DFT results

Task: estimate the r²SCAN result for Mn3GaVSe8 (R3m) (at 300 K) (remark: metallic, and in good metals electrons carry most of the heat; the lattice part leaves out scattering by electrons, so may be too high).
Answer: phonon thermal conductivity in the a direction inside one 100 nm grain 1.1 W/m-K, intragranular κ_lat along the b axis (grain size 100 nm) 1.1 W/m-K and single-grain lattice thermal conductivity κl (c axis, 100 nm grain) 1.2 W/m-K

Task: estimate the r²SCAN result for AuGaLaNi₃ (P2/m).
Answer: spectral width of the hyperbolic regime 0.00 eV and mean ε2 over 800–2500 nm (interband only, no Drude term) 43

Q: What does rev-vdW-DF2 give for MgZn4Se5 (R3m)?
A: The formation energy is -0.8 eV per atom.

Q: What does SevenNet-l3i5 (machine-learned potential) give for Au₃Hf₂Mg (P4/mmm) (remark: without LO-TO splitting)?
A: The ω_max(Γ) is 228 cm^-1.

Task: estimate the r²SCAN result for Ag₅BaIn₇ (Imm2).
Answer: calculated energy gap 0.0 eV

Task: estimate the r²SCAN+rVV10 result for MoSbO5 (C2/c).
Answer: magnetic moment per atom 0.0 μB/atom

Q: What does r²SCAN+rVV10 shifted to the HSE06 gap give for FrTl5Br6 (C2/m)?
A: The direct optical absorption onset E_onset at 1 μm⁻¹ is 3.45 eV, the calculated energy difference ΔE (absorption onset minus band gap) is 0.11 eV, the direct optical absorption onset E_onset at 10 μm⁻¹ is 4.03 eV, the direct-transition absorption coefficient α(589 nm) is 0.00 per μm and the photovoltaic efficiency limit of a 0.5 μm film from direct optical transitions is 1.5 %.

Task: estimate the r²SCAN result for Rh₂Si₂Yb (I4/mmm).
Answer: Yb 5d PDOS at EF (states/eV/Yb atom) 0.32, Yb 4f PDOS at EF (states/eV/Yb atom) 2.09, Rh 4d PDOS at EF (states/eV/Rh atom) 0.25 and Si 3p PDOS at EF (states/eV/Si atom) 0.18

Task: estimate the r²SCAN result for P₂Ru₂Y(103) (I4/mmm) (Ru termination above P).
Answer: outward relaxation of surface Ru atoms relative to the slab center -0.21 angstrom

Task: estimate the PET-MAD-S 1.6 (machine-learned potential) result for Pd7Li (Fm-3m).
Answer: lowest q = 0 optical phonon frequency ν_opt (minus sign if imaginary) 78.92 cm^-1

Task: estimate the GGA-PBEsol result for CuY (Pm3̄m).
Answer: cell volume per atom 20 Å^3/atom

Task: estimate the r²SCAN+D3(BJ)-ATM result for Br₄CdI₂InTl (C2).
Answer: formation energy -1.1 eV per atom

Task: estimate the WC result for F₅MoNa₂O (I4mm).
Answer: largest atomic spin magnetic moment 0.833 μ_B

Task: estimate the HSE06 result for S₄SiSn₂ (Cm).
Answer: calculated smallest direct gap 2.27 eV, calculated band gap with SOC 1.40 eV and calculated spin-orbit-corrected direct band-gap energy 2.26 eV
As measured, S4SiSn2 (monoclinic, P21/c) has a band gap of 2.0 eV.

Q: What does r²SCAN+rVV10 give for CH₇N₃O₄S (P2₁/c)?
A: The C-site Vzz is 2.89 ×10²¹ V/m², the carbon electric field gradient (EFG) asymmetry parameter is 0.01, the S-site Vzz is 4.89 ×10²¹ V/m², the sulfur electric field gradient (EFG) asymmetry parameter is 0.41, the magnitude of the S quadrupole coupling constant is 8.21 MHz and the highest-frequency S NQR line is 4.22 MHz.

Q: What does r²SCAN give for vimsite (B₂CaH₄O₆)?
A: The rms vibrational amplitude of Ca in the a direction at 298 K is 0.084 angstrom, the rms displacement of Ca along the b axis at 298 K is 0.082 angstrom, the rms thermal displacement of Ca atoms parallel to c at 298 K is 0.132 angstrom, the rms vibrational amplitude of H in the a direction at 298 K is 0.151 angstrom, the rms displacement of H along the b axis at 298 K is 0.143 angstrom and the rms thermal displacement of H atoms parallel to c at 298 K is 0.175 angstrom.